Computed values

- CeSeCl (P21/c): r2SCAN+rVV10 shifted to the HSE06 gap absorption threshold for vertical transitions at α = 1 μm⁻¹ 3.24 eV, calculated absorption onset relative to the band gap 0.06 eV, absorption threshold for vertical transitions at α = 10 μm⁻¹ 3.31 eV, 589 nm absorption coefficient due to k-conserving transitions 0.00 per μm, ideal solar cell efficiency η (thickness L = 0.5 μm, direct absorption) 2.0 %
- (H₃O)TcO₄ (P1): r2SCAN+rVV10 shifted to the HSE06 gap absorption threshold for vertical transitions at α = 1 μm⁻¹ 4.72 eV, calculated absorption onset relative to the band gap 0.08 eV, absorption threshold for vertical transitions at α = 10 μm⁻¹ 4.88 eV, 589 nm absorption coefficient due to k-conserving transitions 0.00 per μm, ideal solar cell efficiency η (thickness L = 0.5 μm, direct absorption) 0.0 %